NaGd2F7 in P21 | DFT (PBE) | net magnetic moment: 0.00 μB/formula unit
Sm2Ti2O7 in P21 | r2SCAN meta-GGA (remark: 4f moments left out) | total magnetic moment: 0.00 μB/formula unit
TiIrZn in P$\bar{3}$m1, no. 164 | r2SCAN meta-GGA | net magnetic moment: 0.00 μB per formula unit
TiAu2 in I4/mmm | r2SCAN meta-GGA | magnetic moment: 0.00 μB per formula unit
Cs3PuCl7 in Cm | r2SCAN+U | total spin moment: 4.00 μB/formula unit
KNiFeF$_{6}$ in C2/c, no. 15 | PBE+U | total spin moment: 0.00 μB per formula unit
Pd4Ni in I4/mmm | DFT-LDA | total spin moment: 1.69 μB/formula unit
EuRu2As2 in I4/mmm | r2SCAN meta-GGA | magnetic moment per formula unit: 6.90 μB